Simulation summary

Formula	Space group	Case	Theory	Result
Ga₂CuIr₄Mn	No. 123	-	r²SCAN	gallium 4s occupation number per atom 1.2; E_F-referenced center of mass of the occupied Ga 4s partial DOS -7.91 eV; gallium 4p occupation number per atom 2.4; E_F-referenced center of mass of the occupied Ga 4p partial DOS -4.66 eV
ordered TiGe₀.₂₅Si₁.₇₅	No. 2	Si 2p core level, reference: silicon, in space group 227	r²SCAN	binding energy E_B (E_F = 0) 99.22 eV; BE shift 0.43 eV; initial-state CLS 0.81 eV; relaxation contribution to the binding energy shift -0.37 eV